Task: estimate the r²SCAN result for Ca₂Au₆Sb [P-3m1].
Answer: volume of the unit cell (9 atoms) 196.1 Å³

Q: What does r²SCAN give for Hf₃MoZn₂ [Cmmm]?
A: The cell volume (24 atoms) is 433.2 Å³.

Q: What does optB86b-vdW give for Ce₃Pd₃Bi₄ [I-43d]?
A: The conventional cell volume (Z = 4) is 992.8 Å³ and the volume per atom is 24.82 Å³.

Task: estimate the PBE result for cubic perovskite caesium calcium fluoride [Pm-3m].
Answer: unit-cell volume (5 atoms) 97.63 Å³